## hilgardite-1A (Ca2B5O9Cl·H2O) (P1)
r2SCAN meta-GGA results
crystal density: 2.68 g cm⁻³
energy relative to competing phases: -3 meV atom⁻¹
atomization energy per atom: 6.05 eV/atom
lab value: density 2.71 g/cm³ (hilgardite, triclinic, single crystal)

## Ba4CuInBi4 (P21)
r2SCAN meta-GGA results
crystal density: 6.70 g cm⁻³
energy relative to competing phases: 33 meV atom⁻¹
atomization energy per atom: 3.24 eV/atom
electronic DOS g(E_F): 0.02 per eV per atom

## clinopyroxene NaScGe₂O₆
r2SCAN meta-GGA results
crystal density: 4.13 g cm⁻³
energy relative to competing phases: -29 meV atom⁻¹
atomization energy per atom: 5.42 eV/atom

## Sc₄AsSe₃ (Pm3̄m, cubic)
r2SCAN meta-GGA results
crystal density: 5.02 g cm⁻³
energy relative to competing phases: 20 meV atom⁻¹
atomization energy per atom: 5.10 eV/atom
electronic DOS g(E_F): 0.51 per eV per atom

## CaBeNH (P3m1, trigonal)
HSE06 hybrid DFT results
crystal density: 2.610 g cm⁻³
average nearest-neighbor distance: 1.762 Å
lattice constant a: 3.168 Å
unit cell dimension c: 4.693 Å
mean distance between the nitrogen site and the 3 closest atoms: 1.904 Å

## Sr₂₃Ca₈GaO₃₂ (P4/mmm, tetragonal)
r2SCAN0 results
crystal density: 4.72 g cm⁻³

## Na₂Sn(SO₄)₂ (R3̄m, rhombohedral)
r2SCAN meta-GGA results
crystal density: 3.73 g cm⁻³
energy relative to competing phases: 61 meV atom⁻¹
atomization energy per atom: 4.33 eV/atom

## MgRu₅ (P6̄m2, hexagonal)
r2SCAN meta-GGA results
crystal density: 10.46 g cm⁻³
energy relative to competing phases: 100 meV atom⁻¹
atomization energy per atom: 5.47 eV/atom
electronic DOS g(E_F): 0.77 per eV per atom

## Zn₂CrTa₂O₈ (C2/c, monoclinic)
r2SCAN+U results
crystal density: 7.53 g cm⁻³

## SeO₂ (P2₁2₁2₁, orthorhombic)
r2SCAN+rVV10 results
crystal density: 4.26 g cm⁻³
atomization energy per atom: 3.53 eV/atom
lab value: SeO2 (selenolite, tetragonal, P42/mbc): density 4.161 g/cm³ (299 K, X-ray diffraction)

## Hf₃S₂Se₃Te (Cm, monoclinic)
r2SCAN+D3(BJ) results
crystal density: 7.043 g cm⁻³
average nearest-neighbor distance: 2.622 Å
lattice constant a: 18.93 Å
b lattice parameter: 3.649 Å
unit cell dimension c: 6.918 Å
angle between the a and c axes of the conventional cell: 107.9 °

## glassy silicon-antimony-selenium (16 at.% Si, 16 at.% Sb and 68 at.% Se)
r2SCAN+rVV10 results
remark: a learned potential made the glass
mass per unit volume: 4.240 g cm⁻³
modulus of elasticity in tension: 14.387 GPa
mean coordination: 2.533
average bond length: 2.438 Å
energy of formation from the elements: -0.260 eV/atom

## SnGeTiO₆ (P312, trigonal)
HSE06 hybrid DFT results
crystal density: 5.952 g cm⁻³
average nearest-neighbor distance: 1.916 Å
lattice constant a: 4.934 Å
unit cell dimension c: 4.435 Å
mean distance between the titanium site and the 6 closest atoms: 1.938 Å

## Pd8Ga2Te (P4/mmm)
r2SCAN meta-GGA results
crystal density: 10.60 g cm⁻³
energy relative to competing phases: 17 meV atom⁻¹
atomization energy per atom: 4.15 eV/atom
electronic DOS g(E_F): 0.26 per eV per atom

## cubic CoO (Fm3̄m, cubic)
r2SCAN meta-GGA results
crystal density: 6.58 g cm⁻³
energy relative to competing phases: 120 meV atom⁻¹
atomization energy per atom: 4.86 eV/atom
lab value: density 6.45 g/cm³ (cubic, 298 K), cohesive energy 911.8 kJ/mol (standard enthalpy of atomisation at 298 K)

## glassy Ta-Hf-O (cation ratio Ta:Hf = 67:33)
r2SCAN+rVV10 results
remark: a learned potential made the glass
volumetric mass density: 7.99 g cm⁻³

## Mn₂CoNiSi₂ (Pmc2₁, orthorhombic), 1/1 superlattice
DFT (PBEsol) results
crystal density: 6.892 g cm⁻³
average nearest-neighbor distance: 2.295 Å
lattice constant a: 3.535 Å
b lattice parameter: 6.798 Å
unit cell dimension c: 5.688 Å
average distance between Co and its 4 nearest neighbours: 2.230 Å

## ScSe₃ (Cmcm, orthorhombic)
r2SCAN meta-GGA results
crystal density: 5.40 g cm⁻³
energy relative to competing phases: 116 meV atom⁻¹
atomization energy per atom: 4.02 eV/atom
electronic DOS g(E_F): 0.16 per eV per atom

## CaZrN₂ (R3̄m, rhombohedral)
DFT-LDA results
crystal density: 5.22 g cm⁻³
energy relative to competing phases: -128 meV atom⁻¹

## InScB₂P₄ (I4̄2m, tetragonal)
r2SCAN meta-GGA results
crystal density: 3.693 g cm⁻³
average nearest-neighbor distance: 2.149 Å
lattice constant a: 4.784 Å
unit cell dimension c: 11.99 Å
mean distance between the phosphorus site and the 2 closest atoms: 2.017 Å

## glassy IGZO (Ga:In:Zn = 45:45:10)
r2SCAN+rVV10 results
remark: a learned potential made the glass
volumetric mass density: 6.20 g cm⁻³

## LaPtPO (P21/m)
r2SCAN+rVV10 results
crystal density: 8.61 g cm⁻³
energy relative to competing phases: 108 meV atom⁻¹
atomization energy per atom: 6.27 eV/atom
electronic DOS g(E_F): 0.27 per eV per atom

## glassy Nb-Ta-Ti-O (cation ratio Nb:Ta:Ti = 40:37:23)
r2SCAN+rVV10 results
remark: a learned potential made the glass
mass per unit volume: 5.434 g cm⁻³
modulus of elasticity in tension: 80.5 GPa
average cation coordination number: 5.61
average bond length: 1.951 Å
energy of formation from the elements: -2.99 eV/atom

## Sc₄AuAl₃ (P4/mmm, tetragonal)
r2SCAN meta-GGA results
crystal density: 4.92 g cm⁻³
energy relative to competing phases: 30 meV atom⁻¹
atomization energy per atom: 4.35 eV/atom
electronic DOS g(E_F): 0.56 per eV per atom

## zinc-blende GaAs (F-43m)
r2SCAN meta-GGA results
crystal density: 5.28 g cm⁻³
energy relative to competing phases: -454 meV atom⁻¹
atomization energy per atom: 3.31 eV/atom
lab value: density 5.316 g/cm³ (zincblende, 300 K), cohesive energy 154.7 kcal/mol

## Sc₃SbTe₃ (I4₁32, cubic)
r2SCAN meta-GGA results
crystal density: 5.23 g cm⁻³
energy relative to competing phases: 7 meV atom⁻¹
atomization energy per atom: 4.41 eV/atom
electronic DOS g(E_F): 0.04 per eV per atom

## Ti₂VBC₂ (Cmcm, orthorhombic)
r2SCAN meta-GGA results
crystal density: 5.09 g cm⁻³
energy relative to competing phases: 36 meV atom⁻¹
atomization energy per atom: 6.83 eV/atom
electronic DOS g(E_F): 0.28 per eV per atom

## KSc3O5 (P21/m)
r2SCAN+rVV10 results
crystal density: 3.45 g cm⁻³
atomization energy per atom: 6.59 eV/atom

## KAu₈Ga₁₄ (I4/mmm, tetragonal)
r2SCAN+rVV10 results
crystal density: 9.68 g cm⁻³
energy relative to competing phases: 13 meV atom⁻¹
atomization energy per atom: 3.44 eV/atom
electronic DOS g(E_F): 0.30 per eV per atom

## Ba₂MoO₅ (I4cm, tetragonal)
r2SCAN meta-GGA results
crystal density: 5.23 g cm⁻³
energy relative to competing phases: 89 meV atom⁻¹
atomization energy per atom: 5.72 eV/atom

## SiS (Cmc2₁, orthorhombic)
r2SCAN+rVV10 results
crystal density: 2.26 g cm⁻³
energy relative to competing phases: 76 meV atom⁻¹
atomization energy per atom: 4.44 eV/atom
lab value: SiS (phase not stated): density 1.85 g/cm³

## SrBiO₂Cl (Cmcm, orthorhombic)
r2SCAN meta-GGA results
crystal density: 6.03 g cm⁻³
energy relative to competing phases: -52 meV atom⁻¹
atomization energy per atom: 4.44 eV/atom